Simulation summary

With r²SCAN+U, we obtain for Ba$_{3}$Mn$_{2}$PtO$_{9}$ [#166] a m*$_{DOS}$ (electrons) of 8.1 mₑ, an effective density of states in the conduction band at room temperature of 5.7e+20 cm⁻³, an energy separation to the next conduction band of the same spin of 0.19 eV, a hole effective mass of 4.1 mₑ, a hole density-of-states effective mass of 11 mₑ and an effective DOS N$_{v}$ (T = 300 K) of 9.3e+20 cm⁻³.
Calculations on S on O's site in rutile HfO2 [P42/mnm] with r²SCAN with HSE06 band edges (remark: further charges may be stable) yield a transition level (2+/4+) above E$_{v}$ of 1.40 eV, a transition level (2+/4+) below E$_{c}$ of 4.24 eV, a transition level (0/2+) above E$_{v}$ of 1.41 eV and a transition level (0/2+) below E$_{c}$ of 4.23 eV.